Li2TiS3 (P-1)
functional: r2SCAN
mass density: 2.66 g/cm³
E_coh: 4.34 eV atom⁻¹

Sc2Zr5In (Amm2)
functional: r2SCAN
resistivity × MFP, worst axis: 23.8 ×10⁻¹⁶ Ω m²

kermesite (Sb2OS2) (P-1), Sn on Sb's site, site 2i at 0.33 0.85 0.59
functional: r²SCAN+rVV10 with HSE06 band edges
remark: further charges may be stable
charge-state transition level (+/-) referenced to the VBM: 0.76 eV
charge-state transition level (+/-) under the CBM: 1.20 eV

MgFeCr4O8 (Cm)
functional: r²SCAN+U
density-of-states mass of conduction electrons: 0.99 m_e
N_c at room temperature: 2.5e+19 cm⁻³
CB1–CB2 separation within the CBM spin channel: 0.10 eV
absolute energy difference between the majority- and minority-spin conduction band edges: 0.24 eV
hole effective mass: 11 m_e
hole DOS mass m_dh: 9.6 m_e

Hf9Ni11 (I4/m), at 4 GPa
functional: PET-OMAD-S (machine-learned potential)
atomic volume: 14.8 Å³/atom

P4/nmm HfSiS(001) on P-4m2 CdZnTe2(100) [zincblende (110)]
functional: r²SCAN+rVV10
shortest film–substrate distance: 3.57 Å
dipole potential step across the interface: 0.14 eV

KFeF4 (Cmcm)
functional: r²SCAN+U
site magnetic moment (max.): 4.03 μB
saturation magnetic polarisation J_s: 0.00 T
energy of the lowest non-ferromagnetic order relative to the ferromagnetic state: -96 meV per magnetic atom

CePt5Sb (P-1)
functional: r2SCAN
5s orbital population per Sb atom (occupied states): 1.6
occupied Sb 5s band centre relative to E_F: -10.35 eV
5p orbital population per Sb atom (occupied states): 3.1
occupied Sb 5p band centre relative to E_F: -4.75 eV